When La2LiCsSe4 [Cmcm] is calculated with r²SCAN+rVV10, the mean electron effective mass is 0.71 m_e.